DFT results

r2SCAN meta-GGA predicts that SnSrSi [C2/m] has an electric field gradient V$_{zz}$ at Sr of 1.72 ×10²¹ V/m², a η$_{Q}$(Sr) of 0.30, an absolute value of the nuclear quadrupole coupling constant of strontium of 12.7 MHz, a highest ν$_{NQR}$(Sr) of 2.09 MHz, an electric field gradient V$_{zz}$ at Sn of -12.0 ×10²¹ V/m² and a η$_{Q}$(Sn) of 0.41. r2SCAN meta-GGA predicts that AgGdOSe [P4bm] has an electric field gradient V$_{zz}$ at Ag of 7.29 ×10²¹ V/m², a η$_{Q}$(Ag) of 0.91, an electric field gradient V$_{zz}$ at O of 0.48 ×10²¹ V/m², a η$_{Q}$(O) of 0.03, an absolute value of the nuclear quadrupole coupling constant of oxygen of 0.299 MHz and a highest ν$_{NQR}$(O) of 0.090 MHz. r2SCAN meta-GGA predicts that RuNiTe$_{4}$ [P2$_{1}$/c] has an electric field gradient V$_{zz}$ at Ni of -2.33 ×10²¹ V/m², a η$_{Q}$(Ni) of 0.84, an absolute value of the nuclear quadrupole coupling constant of nickel of 9.11 MHz, a highest ν$_{NQR}$(Ni) of 5.07 MHz, an electric field gradient V$_{zz}$ at Ru of -4.68 ×10²¹ V/m² and a η$_{Q}$(Ru) of 0.20. r²SCAN+rVV10 predicts that BiSb [P2/m] has an electric field gradient V$_{zz}$ at Bi of -11.8 ×10²¹ V/m², a η$_{Q}$(Bi) of 0.40, an absolute value of the nuclear quadrupole coupling constant of bismuth of 120 MHz, a highest ν$_{NQR}$(Bi) of 19.8 MHz, an electric field gradient V$_{zz}$ at Sb of -7.49 ×10²¹ V/m² and a η$_{Q}$(Sb) of 0.83. r2SCAN meta-GGA predicts that BaCsSbF$_{6}$ [P3] has an electric field gradient V$_{zz}$ at Cs of 11.2 ×10²¹ V/m², a η$_{Q}$(Cs) of 0.00, an absolute value of the nuclear quadrupole coupling constant of cesium of 0.926 MHz, a highest ν$_{NQR}$(Cs) of 0.198 MHz, an electric field gradient V$_{zz}$ at Ba of -18.9 ×10²¹ V/m² and a η$_{Q}$(Ba) of 0.00. r2SCAN meta-GGA gives GaAu$_{3}$Cu$_{4}$ [Immm] an electric field gradient V$_{zz}$ at Ga of 2.19 ×10²¹ V/m², a η$_{Q}$(Ga) of 0.43, an absolute value of the nuclear quadrupole coupling constant of gallium of 9.07 MHz and a highest ν$_{NQR}$(Ga) of 4.68 MHz. r2SCAN meta-GGA predicts that Al$_{6}$PtY$_{2}$ [P$\bar{3}$m1] has an electric field gradient V$_{zz}$ at Y of 5.39 ×10²¹ V/m², a η$_{Q}$(Y) of 0.00, an electric field gradient V$_{zz}$ at Al of -1.04 ×10²¹ V/m², a η$_{Q}$(Al) of 0.95, an absolute value of the nuclear quadrupole coupling constant of aluminum of 3.70 MHz and a highest ν$_{NQR}$(Al) of 0.987 MHz. r2SCAN meta-GGA gives Ca2Cu3Ga4Si [P-4m2] an electric field gradient V$_{zz}$ at Ca of 1.59 ×10²¹ V/m², a η$_{Q}$(Ca) of 0.58, an absolute value of the nuclear quadrupole coupling constant of calcium of 1.57 MHz, a highest ν$_{NQR}$(Ca) of 0.324 MHz, an electric field gradient V$_{zz}$ at Si of -1.96 ×10²¹ V/m² and a η$_{Q}$(Si) of 0.00. r²SCAN+rVV10 predicts that C6H8F12N4Ta2 [P21/c] has an electric field gradient V$_{zz}$ at Ta of 4.71 ×10²¹ V/m², a η$_{Q}$(Ta) of 0.23, an absolute value of the nuclear quadrupole coupling constant of tantalum of 361 MHz and a highest ν$_{NQR}$(Ta) of 77.0 MHz. r2SCAN meta-GGA predicts that Cr$_{2}$Ba$_{3}$S$_{6}$ [R$\bar{3}$c] has an electric field gradient V$_{zz}$ at Ba of 8.60 ×10²¹ V/m², a η$_{Q}$(Ba) of 0.83, an absolute value of the nuclear quadrupole coupling constant of barium of 49.1 MHz, a highest ν$_{NQR}$(Ba) of 27.2 MHz, an electric field gradient V$_{zz}$ at S of -5.58 ×10²¹ V/m² and a η$_{Q}$(S) of 0.34. r2SCAN meta-GGA predicts that ZnAg$_{2}$F$_{5}$ [Cmcm] has an electric field gradient V$_{zz}$ at Ag of 7.12 ×10²¹ V/m², a η$_{Q}$(Ag) of 0.81, an electric field gradient V$_{zz}$ at Zn of 6.59 ×10²¹ V/m², a η$_{Q}$(Zn) of 0.31, an absolute value of the nuclear quadrupole coupling constant of zinc of 19.4 MHz and a highest ν$_{NQR}$(Zn) of 5.73 MHz. r2SCAN meta-GGA predicts that Pu2H4Se [R-3m] has an electric field gradient V$_{zz}$ at Se of 5.26 ×10²¹ V/m² and a η$_{Q}$(Se) of 0.00. r²SCAN+U predicts that CaPuO2I [P21/m] has an electric field gradient V$_{zz}$ at Ca of 4.98 ×10²¹ V/m², a η$_{Q}$(Ca) of 0.33, an absolute value of the nuclear quadrupole coupling constant of calcium of 4.92 MHz, a highest ν$_{NQR}$(Ca) of 1.04 MHz, an electric field gradient V$_{zz}$ at I of -6.56 ×10²¹ V/m² and a η$_{Q}$(I) of 0.18. r2SCAN meta-GGA gives GaPSeS3 [P1] an electric field gradient V$_{zz}$ at Ga of 2.47 ×10²¹ V/m², a η$_{Q}$(Ga) of 0.40, an absolute value of the nuclear quadrupole coupling constant of gallium of 10.2 MHz, a highest ν$_{NQR}$(Ga) of 5.24 MHz, an electric field gradient V$_{zz}$ at P of 0.32 ×10²¹ V/m² and a η$_{Q}$(P) of 0.91. r2SCAN meta-GGA gives RhZnY$_{2}$O$_{6}$ [P2$_{1}$/c] an electric field gradient V$_{zz}$ at Y of -7.50 ×10²¹ V/m², a η$_{Q}$(Y) of 0.52, an electric field gradient V$_{zz}$ at Zn of 2.02 ×10²¹ V/m², a η$_{Q}$(Zn) of 0.75, an absolute value of the nuclear quadrupole coupling constant of zinc of 5.96 MHz and a highest ν$_{NQR}$(Zn) of 1.64 MHz. r2SCAN meta-GGA predicts that Mg3PdAu2Ga3 [P-62m] has an electric field gradient V$_{zz}$ at Mg of -0.46 ×10²¹ V/m², a η$_{Q}$(Mg) of 0.30, an absolute value of the nuclear quadrupole coupling constant of magnesium of 2.23 MHz, a highest ν$_{NQR}$(Mg) of 0.659 MHz, an electric field gradient V$_{zz}$ at Pd of 4.54 ×10²¹ V/m² and a η$_{Q}$(Pd) of 0.00. r²SCAN+rVV10 gives SnCs$_{2}$Br$_{2}$F$_{4}$ [I4/mmm] an electric field gradient V$_{zz}$ at Cs of 7.13 ×10²¹ V/m², a η$_{Q}$(Cs) of 0.00, an absolute value of the nuclear quadrupole coupling constant of cesium of 0.591 MHz, a highest ν$_{NQR}$(Cs) of 0.127 MHz, an electric field gradient V$_{zz}$ at Sn of 2.32 ×10²¹ V/m² and a η$_{Q}$(Sn) of 0.00. r²SCAN+rVV10 gives MnNi$_{3}$Se$_{8}$ [R$\bar{3}$m] an electric field gradient V$_{zz}$ at Ni of 1.05 ×10²¹ V/m², a η$_{Q}$(Ni) of 0.80, an absolute value of the nuclear quadrupole coupling constant of nickel of 4.10 MHz, a highest ν$_{NQR}$(Ni) of 2.25 MHz, an electric field gradient V$_{zz}$ at Mn of 1.19 ×10²¹ V/m² and a η$_{Q}$(Mn) of 0.09. r2SCAN meta-GGA predicts that CaMnRhGe2 [I-4m2] has an electric field gradient V$_{zz}$ at Ca of -1.01 ×10²¹ V/m², a η$_{Q}$(Ca) of 0.40, an absolute value of the nuclear quadrupole coupling constant of calcium of 1.00 MHz, a highest ν$_{NQR}$(Ca) of 0.211 MHz, an electric field gradient V$_{zz}$ at Mn of -1.32 ×10²¹ V/m² and a η$_{Q}$(Mn) of 0.87. r2SCAN meta-GGA predicts that W$_{2}$ScCuO$_{8}$ [C2/c] has an electric field gradient V$_{zz}$ at Cu of -0.91 ×10²¹ V/m², a η$_{Q}$(Cu) of 0.34, an absolute value of the nuclear quadrupole coupling constant of copper of 4.82 MHz, a highest ν$_{NQR}$(Cu) of 2.46 MHz, an electric field gradient V$_{zz}$ at Sc of 1.97 ×10²¹ V/m² and a η$_{Q}$(Sc) of 0.48. r2SCAN meta-GGA predicts that ScPbLiO$_{4}$ [Imma] has an electric field gradient V$_{zz}$ at Sc of -2.37 ×10²¹ V/m², a η$_{Q}$(Sc) of 0.86, an absolute value of the nuclear quadrupole coupling constant of scandium of 12.6 MHz and a highest ν$_{NQR}$(Sc) of 2.49 MHz. r2SCAN meta-GGA predicts that Mo$_{2}$PrTlO$_{8}$ [P4/nnc] has an electric field gradient V$_{zz}$ at Tl of 7.04 ×10²¹ V/m², a η$_{Q}$(Tl) of 0.00, an electric field gradient V$_{zz}$ at Mo of -5.51 ×10²¹ V/m², a η$_{Q}$(Mo) of 0.00, an absolute value of the nuclear quadrupole coupling constant of molybdenum of 2.93 MHz and a highest ν$_{NQR}$(Mo) of 0.880 MHz. r2SCAN meta-GGA predicts that PdZr$_{4}$Si [P4/mcc] has an electric field gradient V$_{zz}$ at Zr of 4.58 ×10²¹ V/m², a η$_{Q}$(Zr) of 0.67, an absolute value of the nuclear quadrupole coupling constant of zirconium of 19.5 MHz, a highest ν$_{NQR}$(Zr) of 5.45 MHz, an electric field gradient V$_{zz}$ at Pd of -6.82 ×10²¹ V/m² and a η$_{Q}$(Pd) of 0.00. r2SCAN meta-GGA gives AlNi$_{14}$Nb [P4/mmm] an electric field gradient V$_{zz}$ at Nb of -2.81 ×10²¹ V/m², a η$_{Q}$(Nb) of 0.00, an absolute value of the nuclear quadrupole coupling constant of niobium of 21.8 MHz, a highest ν$_{NQR}$(Nb) of 3.63 MHz, an electric field gradient V$_{zz}$ at Al of -0.08 ×10²¹ V/m² and a η$_{Q}$(Al) of 0.00. r2SCAN meta-GGA predicts that YCaS$_{2}$ [P6$_{3}$/mmc] has an electric field gradient V$_{zz}$ at S of -0.68 ×10²¹ V/m², a η$_{Q}$(S) of 0.00, an absolute value of the nuclear quadrupole coupling constant of sulfur of 1.15 MHz and a highest ν$_{NQR}$(S) of 0.574 MHz. r2SCAN meta-GGA gives Rh$_{3}$Sc$_{2}$Si [P6$_{3}$/mmc] an electric field gradient V$_{zz}$ at Sc of 0.87 ×10²¹ V/m², a η$_{Q}$(Sc) of 0.00, an absolute value of the nuclear quadrupole coupling constant of scandium of 4.64 MHz, a highest ν$_{NQR}$(Sc) of 0.994 MHz, an electric field gradient V$_{zz}$ at Rh of -10.5 ×10²¹ V/m² and a η$_{Q}$(Rh) of 0.86. r2SCAN meta-GGA gives In$_{4}$LaCa$_{5}$ [P4/mmm] an electric field gradient V$_{zz}$ at La of -8.01 ×10²¹ V/m², a η$_{Q}$(La) of 0.00, an absolute value of the nuclear quadrupole coupling constant of lanthanum of 39.9 MHz and a highest ν$_{NQR}$(La) of 8.54 MHz. r²SCAN+rVV10 predicts that InZnCsI$_{4}$ [P2$_{1}$/m] has an electric field gradient V$_{zz}$ at Cs of 3.04 ×10²¹ V/m², a η$_{Q}$(Cs) of 0.48, an absolute value of the nuclear quadrupole coupling constant of cesium of 0.252 MHz, a highest ν$_{NQR}$(Cs) of 0.053 MHz, an electric field gradient V$_{zz}$ at Zn of 0.60 ×10²¹ V/m² and a η$_{Q}$(Zn) of 0.35. r2SCAN meta-GGA predicts that NaCmMo$_{2}$O$_{8}$ [I$\bar{4}$] has an electric field gradient V$_{zz}$ at Na of -0.32 ×10²¹ V/m², a η$_{Q}$(Na) of 0.00, an absolute value of the nuclear quadrupole coupling constant of sodium of 0.808 MHz and a highest ν$_{NQR}$(Na) of 0.404 MHz. r2SCAN meta-GGA predicts that Fe$_{10}$ZrHf [Pmmm] has an electric field gradient V$_{zz}$ at Hf of 25.7 ×10²¹ V/m², a η$_{Q}$(Hf) of 0.01, an absolute value of the nuclear quadrupole coupling constant of hafnium of 2093 MHz, a highest ν$_{NQR}$(Hf) of 449 MHz, an electric field gradient V$_{zz}$ at Zr of 10.0 ×10²¹ V/m² and a η$_{Q}$(Zr) of 0.01. r²SCAN+U+rVV10 gives CdCuBr$_{4}$ [P2$_{1}$/c] an electric field gradient V$_{zz}$ at Cu of -12.0 ×10²¹ V/m², a η$_{Q}$(Cu) of 0.07, an absolute value of the nuclear quadrupole coupling constant of copper of 64.1 MHz, a highest ν$_{NQR}$(Cu) of 32.1 MHz, an electric field gradient V$_{zz}$ at Cd of -4.70 ×10²¹ V/m² and a η$_{Q}$(Cd) of 0.21. r²SCAN+rVV10 predicts that C$_{22}$H$_{24}$N$_{6}$O$_{12}$Zn$_{2}$ [P$\bar{1}$] has an electric field gradient V$_{zz}$ at Zn of -4.80 ×10²¹ V/m², a η$_{Q}$(Zn) of 0.11, an absolute value of the nuclear quadrupole coupling constant of zinc of 14.2 MHz and a highest ν$_{NQR}$(Zn) of 4.24 MHz.